Simulation summary

In4AlGaP2As4 (P1) was studied in PBE (remark: doubtful: it includes the strain energy of another functional's geometry), where its ΔE_mix vs. Cm In₂GaPAs₂ and Cm In₂AlPAs₂ equals 0.336 meV per atom.